DFT-r2SCAN gives Fe2Co3Pt4 [C2/m] a magnetisation of 1.33 T and a spin polarisation at Fermi level of -60 %.